r2SCAN+U gives MgNiF6 (R-3) a K0 of 46 GPa.

AFQMC on cohesion (against r2SCAN) gives wolframite-type ScNbO4 (P2/c) an auxiliary-field quantum Monte Carlo correction to the cohesive energy of 0.03 eV/atom.

r2SCAN gives Pt4GaSi3 (Pm, #6) an elastic shear modulus of 77.8 GPa, an E of 205 GPa, a Poisson's ratio of 0.32, a crystallographic density Dx of 12.7 g/cm^3, a K of 184 GPa and an elastic anisotropy index Aᵁ of 0.39.

HSE12 gives the CaZnGe(11-20) surface (P63/mmc, #194) (8.5 Å film) a computed band gap Eg of 0.8 eV.

r2SCAN+rVV10 gives RbTaOBr4 (C2, #5) a me* at 5° from c of 0.83 m_0, an effective mass of electrons along the crystallographic b axis of 4.1 m_0 and a mn* at 5° to the bc-plane normal of 22 m_0.

r2SCAN predicts that K2LiCoH6 (P-3m1) (at 300 K) has a lattice thermal conductivity κL of 7.5 W/m-K, a lattice thermal conductivity without isotope scattering of 7.6 W/m-K, a lattice thermal conductivity including grain-boundary scattering (100 nm grains) of 5.6 W/m-K, a thermal diffusivity of the lattice of 4.6 mm²/s and a CV per unit volume of 1.64 MJ/(m³ K).

r2SCAN+rVV10 gives amorphous Ge42P8Se31Te19 (remark: a learned potential made the glass; this method failed its lab check; its conductivities tend to be low) a diffuson thermal conductivity (Allen-Feldman) at 300 K of 0.170 W/m-K and a thermal diffusivity at 300 K of 0.121 mm²/s.

r2SCAN gives Vac_S (q = 0) in CuBSeS (Cc, #9) (S-rich) a formation energy before geometry optimization of 4.73 eV and a change in total magnetization of 0.0 Bohr magnetons.

r2SCAN gives CaAu3Si (P4/nmm) an imaginary dielectric function ε2 (interband only) at 3 eV of 6.1 and an imaginary dielectric function ε2 (interband only) at 5 eV of 5.2.

HSE06 gives BaTiNb2O8 (C2/m) a computed minimum vertical gap between the valence and conduction bands of 4.65 eV and a computed Eg (with SOC) of 4.54 eV.

GW (G0W0 from r2SCAN) gives CaTi2O4 (Cmcm, #63) a quasiparticle renormalization factor Z at the VBM of 0.67 and a quasiparticle renormalization factor Z at the CBM of 0.70.

r2SCAN predicts that Ta5W4Zn (P4/mmm, #123) has a DOS(EF) of 0.65 per eV per atom.

r2SCAN predicts that Ti2PtAl3 (Cmmm, #65) has a maximum distance from Pt to its first-shell neighbors of 2.830 Å.

HSE06 predicts that BaHf(AsO4)2 (C2/m, #12) has a computed band gap Eg of 6.1 eV.

r2SCAN gives HfTi3Al2 (P-3m1, #164) an unscreened free-carrier plasma energy ħω_p of 3.33 eV, a minimum unscreened plasma energy over polarizations of 3.03 eV, an energy of the lowest-lying plasmon of 16.65 eV, a solar-weighted absorptance of an optically thick sample of 46 %, a daylight transmission at 10 nm thickness of 21 % and a hyperbolic bandwidth of 0.00 eV.

r2SCAN+U+rVV10 gives FeSCl7 (P21/c, #14) a Fe 3d electron count per atom (filled states) of 5.8, an iron 3d band centre (filled states only, valence band top at zero) of -4.95 eV, a S 3p electron count per atom (filled states) of 3.2, a Cl 3p electron count per atom (filled states) of 5.3 and a chlorine 3p band centre (filled states only, valence band top at zero) of -1.72 eV.

a learned potential, on a structure that the potential relaxed and DFT didn't predicts that Sc2V2C3 (C2/m) has an equilibrium volume V0 from ML force field relaxation only (no DFT relaxation) of 12.20 Å3/atom, a formation energy from a machine-learning potential on its own relaxed structure without DFT relaxation of -0.567 eV/atom and a MLIP energy above competing phases (MLIP-relaxed structure, no DFT relaxation) of 45 meV atom⁻¹.

r2SCAN gives K3NaAm2O6 (C2/c, #15) a NN Am–O separation of 2.19 Å, a NN Na–O separation of 2.49 Å and a NN K–O separation of 2.64 Å.

r2SCAN+rVV10 predicts that BaScPt (P4/nmm, #129) has a volume-normalized absorption cross section of a small nanosphere in water (400–700 nm) of 32 μm²/μm³ and a volume-normalized absorption cross section of a small nanosphere in water (700–1350 nm) of 6.1 μm²/μm³.

rVV10 predicts that Zr2Sn2PtS10 (P-3m1, #164) has a formation energy per atom of -1.0 eV/atom.

r2SCAN predicts that Hf6CN5 (C2/m, #12) has a K0 of 273 GPa.

HSE06 predicts that C22H28N2O4 (P-1, #2) has a computed minimum vertical gap between the valence and conduction bands of 3.60 eV and a computed Eg (with SOC) of 3.54 eV.

r2SCAN predicts that Y2ZnTiO6 (R3, #146) (at 300 K) has a lattice thermal conductivity κL of 5.1 W/m-K, a lattice thermal conductivity without isotope scattering of 5.1 W/m-K, a lattice thermal conductivity including grain-boundary scattering (100 nm grains) of 3.5 W/m-K, a thermal diffusivity of the lattice of 1.9 mm²/s, a CV per unit volume of 2.73 MJ/(m³ K) and a heat-capacity-weighted anharmonic phonon linewidth as a percentage of frequency of 2.8.

r2SCAN predicts that Zr2Pd2Bi (P4/mbm) has a Zr 4d contribution to N(EF) in states per eV per Zr atom of 0.76, a Pd 4d contribution to N(EF) in states per eV per Pd atom of 0.099, a Bi 6s contribution to N(EF) in states per eV per Bi atom of 0.052 and a Bi 6p contribution to N(EF) in states per eV per Bi atom of 0.16.